Simulation summary

| Formula | Symmetry | Functional | Resistivity times mean free path along worst axis [×10⁻¹⁶ Ω m²] |
|---|---|---|---|
| Bi2Sn4Se7 | C2/m, #12 | r²SCAN+rVV10 | 483 |
| MgHfPd2Ga2 | P-3m1, #164 | r2SCAN | 11.9 |